Q: What does GGA-PBEsol give for Ti2NSb [P63/mmc]?
A: The cell volume (Z = 2) is 113.2 Å³ and the volume per atom is 14.15 Å³.

Task: estimate the PET-OMat-S+D3(BJ) (machine-learned potential) result for zircon-type LuPO4 [I41/amd].
Answer: unit cell volume 272.4 Å³ and number of atoms in the cell 24